Crystal & Space group & System & Method & Calculated electronic band gap [eV] \\
\hline
CuCrF6 & R-3 & - & r2SCANh & 1.5 \\
Mg2SnGeO6 & R3 & - & HSE06@PBE & 4.2 \\
PtSSe & - & free-standing 2D crystal, 2L, θ = 180°, Se atop Pt & PBE+D3(BJ) & 0.6 \\
Al2SeS2 & I41md & - & HSE06 & 3.8 \\